zirconium bismuth antimonide (Zr4BiSb) in I4mm
functional: DFT-r2SCAN
Im ε_inter at ħω = 0.5 eV: 43
Im ε_inter at ħω = 0.75 eV: 36
Im ε_inter at ħω = 1 eV: 31
Im ε_inter at ħω = 1.25 eV: 26
Im ε_inter at ħω = 1.5 eV: 27
Im ε_inter at ħω = 2 eV: 15

chromium rhodium arsenide (CrRhAs) in P-62m
functional: DFT-r2SCAN
chromium 3d density of states at the Fermi energy per eV per chromium atom: 0.42
rhodium 4d density of states at the Fermi energy per eV per rhodium atom: 0.37
arsenic 4s density of states at the Fermi energy per eV per arsenic atom: 0.028
arsenic 4p density of states at the Fermi energy per eV per arsenic atom: 0.18